Simulation summary

(011) sodium tellurite surface (space group P2$_1$/c), outermost layer O, subsurface Te, from the bulk band edges
functional: r²SCAN
surface electron affinity (EA): 1.71 eV